## La6RuIr2Br3 (C2/m)
r2SCAN+rVV10 results
cell volume: 699.8 Å³
number of formula units Z: 2
volume per atom: 29.16 Å³

## Zr3Ag2Ga4 (C2/m)
r2SCAN results
unit cell volume (Z = 2): 325.3 Å³

## Sr2Te3Se (P1, No. 1)
PBEsol results
cell volume V: 200.5 Å³
number of atoms in the cell: 6

## HgZnSn2As4 (I-4, No. 82)
HSE06 results
unit cell volume: 431.0 Å³
number of atoms in the cell: 16
volume per atom: 26.93 Å³

## InGaAlP3 (Cm, No. 8)
PET-OMat-S+D3(BJ) (machine-learned potential) results
cell volume V: 261.9 Å³
number of atoms in the cell: 12

## TcO(SO4) (C2/c, No. 15)
r2SCAN results
cell volume V (28 atoms): 338.5 Å³
volume per atom: 12.09 Å³

## SrZnHf2O6 (P-1, No. 2)
r2SCAN results
volume of the conventional unit cell (20 atoms): 271.2 Å³

## SiO2 (Fd-3m, No. 227)
PET-OMAD-S+D3(BJ) (machine-learned potential) results
conventional cell volume: 408.9 Å³
number of atoms in the cell: 24